Simulation summary

cubic AgNi5Te8 (silver nickel telluride) (space group #216)
functional: r2SCAN meta-GGA
ε″ (interband, 0.5 eV): 104
ε″ (interband, 0.75 eV): 48
ε″ (interband, 1 eV): 24
ε″ (interband, 1.25 eV): 25
ε″ (interband, 1.5 eV): 17
ε″ (interband, 2 eV): 13

fluorite CdF2 (space group #225), negative charge carriers (e⁻)
functional: HSE06 + spin-orbit coupling
thermoelectric power at 600 K and a carrier density of 1e+18 cm⁻³: -471 μV/K
thermoelectric power at 600 K and a carrier density of 1e+19 cm⁻³: -276 μV/K
thermoelectric power at 600 K and a carrier density of 1e+20 cm⁻³: -108 μV/K

LiPb2OsO6 (space group I4/m)
functional: r2SCAN meta-GGA
partial DOS of Pb 6s states at EF per eV and Pb atom: 0.024
partial DOS of Pb 6p states at EF per eV and Pb atom: 0.11
partial DOS of Os 5d states at EF per eV and Os atom: 0.97
partial DOS of O 2p states at EF per eV and O atom: 0.14

Ba2BiO4 (space group C2)
functional: r2SCAN meta-GGA
remark: signs depend on the cell's orientation
piezoelectric coefficient d34: 0.6 pC/N
piezoelectric coefficient d36: -1.9 pC/N

AgGaO(SeO4) (space group C2/c)
functional: r2SCAN meta-GGA
m*h,b: 2.3 m0
hole eff. mass (9° from c): 4.8 m0
effective mass of holes at 9° to the bc-plane normal: 6.3 m0

CeFe2F8 (space group Cm)
functional: r2SCAN+U
cell volume per atom: 13.1 Å3/atom

tetragonal WFe5Al2 intermetallic (space group #139)
functional: r2SCAN meta-GGA
bulk modulus K: 135 GPa

orthorhombic LiBH4, neutral Li vacancy, Li-rich growth conditions
functional: r2SCAN meta-GGA
unrelaxed E_form: 5.65 eV
Δμ_tot: 1 μB

triclinic SrFe2(P2O7)2 (space group #2)
functional: r2SCAN+U
shear modulus μ: 45 GPa
Young's modulus of elasticity: 114 GPa

cubic PuSn3 intermetallic (space group #221)
functional: r2SCAN meta-GGA
ρ: 9.77 g/cm^3
measured: density = 9.96 g/cm³ (AuCu3 type, X-ray density)

TmAgSi (space group P-62m)
functional: r2SCAN meta-GGA
partial DOS of Tm 5d states at EF per eV and Tm atom: 0.23
partial DOS of Ag 4d states at EF per eV and Ag atom: 0.023
partial DOS of Si 3p states at EF per eV and Si atom: 0.10

LiTiO2 (space group Fddd)
functional: r2SCAN+U
Li-site Vzz: 0.137 ×10²¹ V/m²
EFG asymmetry parameter η at the Li site: 0.17
absolute value of the nuclear quadrupole coupling constant of lithium: 0.132 MHz
Li NQR frequency ν_NQR (highest line): 0.067 MHz
Ti-site Vzz: 6.96 ×10²¹ V/m²
EFG asymmetry parameter η at the Ti site: 0.39

ZnIn2Se3S (space group P1)
functional: r2SCAN+rVV10
distance to the convex hull: 10 meV/atom
cohesion energy: 3.35 eV atom⁻¹
ρ: 5.14 g/cm^3

monoclinic MnZr2Se4 (manganese zirconium selenide) (space group #12), (201) surface plane, terminated by Mn0.5Se0.5 (out of MnSe2), with a half layer of Zr, a half layer of Se, a half layer of Se, a half layer of Zr, Mn0.5Se1.5 (out of MnSe2) and Zr beneath
functional: r2SCAN meta-GGA
sphere-integrated magnetisation of the outermost manganese atoms: 4.15 μB

monoclinic CeZrTaN3 (cerium zirconium tantalum nitride) (space group #11)
functional: r2SCAN meta-GGA
Zr-site Vzz: 4.24 ×10²¹ V/m²
EFG asymmetry parameter η at the Zr site: 0.24
absolute value of the nuclear quadrupole coupling constant of zirconium: 18.1 MHz
Zr NQR frequency ν_NQR (highest line): 5.35 MHz
Ta-site Vzz: 8.01 ×10²¹ V/m²
EFG asymmetry parameter η at the Ta site: 0.46

CsLiZn3O4 (space group Cm), (010) surface
functional: r2SCAN meta-GGA
surface ionization energy: 4.74 eV

tetragonal La2Ni3PdGe4 (lanthanum nickel palladium germanide) (space group #115)
functional: r2SCAN meta-GGA
partial DOS of La 5d states at EF per eV and La atom: 0.68
partial DOS of La 4f states at EF per eV and La atom: 0.083
partial DOS of Ni 3d states at EF per eV and Ni atom: 0.66
partial DOS of Pd 4d states at EF per eV and Pd atom: 0.38
partial DOS of Ge 4s states at EF per eV and Ge atom: 0.040
partial DOS of Ge 4p states at EF per eV and Ge atom: 0.41

amorphous As46Ge20Se34
functional: r2SCAN+rVV10
remark: a learned potential made the glass
constant-volume specific heat (harmonic approximation, 500 K): 0.322 kJ/(kg K)
constant-volume specific heat (harmonic approximation, 600 K): 0.324 kJ/(kg K)

MoSi2 (space group P4/mmm)
functional: DFT (PBEsol)
ρ0λ along c: 6.067 10⁻¹⁶ Ω m²

triclinic CsTcH2F8 (space group #2)
functional: r2SCAN meta-GGA
number of electrons in occupied 5p states per Cs atom: 6.0
occupied Cs 5p band center relative to the valence band maximum: -5.46 eV
number of electrons in occupied 4d states per Tc atom: 4.2
occupied Tc 4d band center relative to the valence band maximum: -4.54 eV
number of electrons in occupied 1s states per H atom: 0.3
occupied H 1s band center relative to the valence band maximum: -7.10 eV

monoclinic NaMo2O5 (sodium molybdenum oxide) (space group #12), (100) surface plane
functional: PET-MAD, on structures that it relaxed and DFT didn't
remark: on (100), next to Na and O
H2 dissociation barrier starting from the gas-phase molecule, with energies and relaxed structures from a machine-learned interatomic potential: 1.35 eV
MLIP transition-state energy for H2 dissociation on MLIP-relaxed structures: 1.35 eV

Bi2Pt2O7 pyrochlore, C substitutional on O, 48f site at (0.42, 0.12, 0.12), in equilibrium with the host's decomposition products
functional: r2SCAN with HSE06 band edges
remark: further charges may be stable
energy of defect formation with the Fermi level at the gap centre: 6.00 eV

ScSb (100) [Fm-3m]/MgSc2S4 (110) [Fd-3m]
functional: r2SCAN+rVV10
shortest interatomic distance across the interface: 2.45 Å
interface dipole potential step ΔV: -0.08 eV

tetragonal Sc3Cu2Hg intermetallic (space group #123)
functional: PET-OMat-S (machine-learned potential)
ΔEf: -0.32 eV atom⁻¹